Simulation summary

According to r²SCAN+U+rVV10, CuAgBaBr$_{5}$ (space group No. 15) has a net spin moment of 0.00 μ_B/atom.
At the SCAN level, cubic Laves phase Rh$_{2}$Sm (remark: 4f moments left out) shows a net spin moment of 0.00 μ_B/atom. When it is measured, the saturation moment per atom is 0.177 μB (cubic Laves).